First-principles data

r2SCAN run on Cd3ZnSe4 in Amm2 finished: unit cell volume = 435.6 Å³, number of formula units Z = 2
HSE06 run on YGaSe2 in R-3m finished: volume of the unit cell (hexagonal axes, Z = 3) = 319.6 Å³, volume per atom = 26.63 Å³
PBE+U run on NiFeF5 in C2/c finished: unit cell volume (28 atoms) = 362.0 Å³
SevenNet-0 (machine-learned potential) run on BiAlBr6 in R-3 finished: unit-cell volume (hexagonal axes, 24 atoms) = 766.5 Å³
CHGNet 0.3.0 (machine-learned potential) run on ZnSe (zinc monoselenide) in R3m finished: unit cell volume (hexagonal axes) = 852.6 Å³, number of atoms in the cell = 36, volume per atom = 23.68 Å³
HSE06 run on MgCd2ZnS3O in Pm finished: unit cell volume (8 atoms) = 164.9 Å³
MACE-MPA-0 (machine-learned potential) run on ZrCu2Si in P6_3/mmc finished: unit-cell volume (Z = 2) = 118.4 Å³, volume per atom = 14.81 Å³
PET-OMat-S (machine-learned potential) run on Ga3In4BN8 in P3m1 finished: unit cell volume = 211.4 Å³, number of formula units Z = 1